Calculated properties

Na7Al(CO3)2(HCO3)2F4 (space group P-1) by r²SCAN => Fröhlich polaron constant α of conduction electrons 3.43, binding energy of the electron polaron 217 meV, polaron mass for electrons 1.3 m0, α$_{h}$ 20.0, mean polar LO phonon energy 60 meV
Ca2PbSi3O9 (space group P-1) by r²SCAN => Fröhlich polaron constant α of conduction electrons 4.52, binding energy of the electron polaron 247 meV, α$_{h}$ 10.2, mean polar LO phonon energy 51 meV
Ga$_{6}$Ba$_{2}$O$_{11}$ (space group Pnnm) by r²SCAN => Fröhlich polaron constant α of conduction electrons 2.15, binding energy of the electron polaron 109 meV, polaron mass for electrons 0.52 m0, mean polar LO phonon energy 49 meV
TiSn3O8 (space group Immm) by r²SCAN => Fröhlich polaron constant α of conduction electrons 2.66, binding energy of the electron polaron 211 meV, polaron mass for electrons 2.3 m0, α$_{h}$ 2.82, hole-polaron binding energy E$_{b}$ 226 meV, polaron-renormalized hole effective mass 2.9 m0
CdMgTe$_{2}$ (space group Pm) by r2SCAN+rVV10 and r2SCAN => Fröhlich polaron constant α of conduction electrons 0.455, binding energy of the electron polaron 11 meV, polaron mass for electrons 0.16 m0, α$_{h}$ 0.895, hole-polaron binding energy E$_{b}$ 22 meV, mean polar LO phonon energy 24 meV
BiB$_{2}$O$_{4}$F (space group P3$_{2}$) by r²SCAN => Fröhlich polaron constant α of conduction electrons 4.55, binding energy of the electron polaron 282 meV, mean polar LO phonon energy 58 meV
cristobalite-type BPO$_{4}$ (space group I$\bar{4}$) by r²SCAN => Fröhlich polaron constant α of conduction electrons 1.43, binding energy of the electron polaron 195 meV, polaron mass for electrons 0.74 m0, mean polar LO phonon energy 134 meV
half-Heusler FeTaSb by r²SCAN => Fröhlich polaron constant α of conduction electrons 0.240, binding energy of the electron polaron 10 meV, polaron mass for electrons 0.37 m0, α$_{h}$ 0.388, hole-polaron binding energy E$_{b}$ 17 meV, polaron-renormalized hole effective mass 1.1 m0
hexagonal Sm3AgSiS7 (space group P63, #173) by r²SCAN => Fröhlich polaron constant α of conduction electrons 1.60, binding energy of the electron polaron 53 meV, polaron mass for electrons 1.2 m0, α$_{h}$ 1.75, hole-polaron binding energy E$_{b}$ 58 meV, polaron-renormalized hole effective mass 1.4 m0
BiGeF5 (space group P1) by r²SCAN => Fröhlich polaron constant α of conduction electrons 6.09, α$_{h}$ 9.69, mean polar LO phonon energy 45 meV
Al$_{2}$Y$_{4}$O$_{9}$ (space group P2$_{1}$/c) by r²SCAN => Fröhlich polaron constant α of conduction electrons 2.22, binding energy of the electron polaron 151 meV, polaron mass for electrons 0.77 m0, mean polar LO phonon energy 66 meV
K$_{3}$NbO$_{8}$ (space group I$\bar{4}$2m) by r²SCAN => Fröhlich polaron constant α of conduction electrons 10.8, α$_{h}$ 13.5, mean polar LO phonon energy 27 meV
BaCd2P2 (space group P-3m1) by r2SCAN+rVV10 and r2SCAN => Fröhlich polaron constant α of conduction electrons 0.470, binding energy of the electron polaron 15 meV, polaron mass for electrons 0.20 m0, α$_{h}$ 0.574, hole-polaron binding energy E$_{b}$ 19 meV, polaron-renormalized hole effective mass 0.40 m0
Ba2P2TeO9 (space group P-1) by r²SCAN => Fröhlich polaron constant α of conduction electrons 6.32, α$_{h}$ 9.25, mean polar LO phonon energy 48 meV